r2SCAN+rVV10 gives CsNpS2 (space group P63/mmc) a cell volume per atom of 30.4 A^3/atom.
r²SCAN predicts that RhPdPt4 (space group #70) has a bare plasma frequency ωpl of 5.61 eV, an rms Fermi velocity ⟨v_F²⟩^(1/2) of 3.57 ×10⁵ m/s, a ρ·λ of 6.59 ×10⁻¹⁶ Ω m², a minimum plasma frequency of 5.17 eV, a largest intraband plasma frequency of 6.25 eV and a ρ × λ (best axis) of 5.52 ×10⁻¹⁶ Ω m².
r2SCAN + spin-orbit coupling predicts that negative charge carriers (e⁻) in ordered Mg0.75Zn0.25O (space group #47) has a 900 K Seebeck coefficient when doped to 1e+18 carriers per cubic centimeter of -498 μV K⁻¹, a 900 K Seebeck coefficient when doped to 1e+19 carriers per cubic centimeter of -302 μV K⁻¹ and a 900 K Seebeck coefficient when doped to 1e+20 carriers per cubic centimeter of -128 μV K⁻¹.
r²SCAN predicts that Ba3Ag2Zn (space group #62) has a Ba 5d partial density of states at the Fermi level per eV per Ba atom of 1.00, an Ag 4d partial density of states at the Fermi level per eV per Ag atom of 0.030 and a Zn 3d partial density of states at the Fermi level per eV per Zn atom of 0.004.
r2SCAN+rVV10 predicts that Al2AmBr8 (space group #13) has an average atomic basin volume of aluminum from Bader analysis of 5.3 Å3, an average atomic basin volume of americium from Bader analysis of 24.0 Å3 and an average atomic basin volume of bromine from Bader analysis of 38.8 Å3.
LDA gives HfNbNi (space group #46) a density of electronic states g(E) within roughly 0.2 eV on either side of the Fermi level of 1.026 states/eV per atom.
r2SCAN+rVV10 predicts that Hg2GeS4 (space group #121) has a Hg 5d orbital occupancy per atom of 9.9, a VBM-referenced center of mass of the occupied Hg 5d partial DOS of -6.09 eV, a Ge 4s orbital occupancy per atom of 1.2, a VBM-referenced center of mass of the occupied Ge 4s partial DOS of -10.16 eV, a Ge 4p orbital occupancy per atom of 2.2 and a S 3p orbital occupancy per atom of 4.8.
r2SCAN+D3(BJ) gives Si2HCl5 (space group #14) (at p = 1 GPa) a cell parameter a of 6.961 angstrom, a b lattice parameter of 12.07 angstrom, a lattice parameter c of 9.420 angstrom, a crystal density of 2.055 g/cm³, an average distance from each atom to its closest neighbor of 1.894 angstrom and a shortest bond length from Cl to its first coordination sphere of 2.032 angstrom.
optPBE-vdW gives TiSnTaS6 (space group #156) a computed band gap of 0.00 eV.
r2SCAN with HSE06 band edges predicts that largely disordered Ni3Hf on amorphous ZrO2 with 4.5 O/nm² between them (remark: a learned potential made the glass; doubtful) has a hole Schottky barrier of 3.829 eV.
r2SCAN+U predicts that CoSb2O6 (cobalt(II) antimonate) (space group #162) (temperature: 300 K) has a lattice heat conductivity of 12 W m-1 K-1, a phonon thermal conductivity of the isotopically pure crystal of 12 W m-1 K-1, a lattice thermal conductivity at a grain size of 100 nm of 7.4 W m-1 K-1, a lattice component of thermal diffusivity of 4.7 mm²/s, a CV/V of 2.60 MJ/(m³ K) and a heat-capacity-weighted mean anharmonic linewidth relative to frequency (%) of 1.0.
PET-MAD-S 1.6 (machine-learned potential) predicts that Ag7Al3 (space group #2) has a lowest zone-center optical phonon frequency (negative if imaginary) of 43.53 cm^-1.
WC predicts that Ca5Au4Tl (space group #123) (remark: doubtful: it includes the strain energy of another functional's geometry) has a formation energy of -0.67 eV/atom.
PBEsol gives MgCdHgTe3 (space group #115) a Debye temperature derived from elastic moduli of 154.7 K.
an optimally tuned hybrid (PBE-based) gives BaSn3S4 (space group #8) a tuned percentage of short-range HF exchange of 22.7 % and a position variance ⟨r²⟩ − ⟨r⟩² of the tuning Wannier function of 2.83 Å².
rSCAN predicts that ordered AlP0.25As0.75 (space group #115) has a directionally averaged hole effective mass (harmonic mean) of 0.287 m₀.